DFT results

Crystal, Space group, Method, E_form [eV per atom]
V2EuSr2O8, R-3m, r2SCAN, -3.11
Al2Zn3Se6, R3, r2SCAN, -0.92